Simulation summary

Mn2PdGa (space group I4/mmm) by r2SCAN → volume of the conventional unit cell (Z = 2) 119.1 Å³
strontium thorium iodide (SrThI₆) (space group R3̄) by HSE06 → volume of the unit cell (hexagonal axes) 1168 Å³, number of formula units Z 3
CV₂ (space group P3̄m1) by SCAN → cell volume (Z = 1) 32.11 Å³
PtPN (space group P2₁3) by r2SCAN → cell volume V (Z = 4) 147.4 Å³
magnesium indium aluminum telluride (MgInAlTe₄) (space group I4̄) by r2SCAN → unit-cell volume (14 atoms) 479.9 Å³
strontium magnesium iron hydride (SrMg₂FeH₈) (space group P3̄m1) by r2SCAN → conventional cell volume (Z = 1) 113.0 Å³
Li₈In intermetallic (space group I4/mmm) by PET-OMat-S (machine-learned potential) (remark: doubtful: it relaxed to a cell whose proportions differ from the given one's by over 8%) → conventional cell volume (18 atoms) 344.7 Å³
Li3ZnInSi2 (space group R3m) by r2SCAN+rVV10 → unit-cell volume (hexagonal axes) 340.6 Å³, number of atoms in the cell 21